Q: What does DFT (PBEsol) give for GeSi3C3Sn (Amm2)?
A: The cell volume is 222.6 Å³ and the number of atoms in the cell is 16.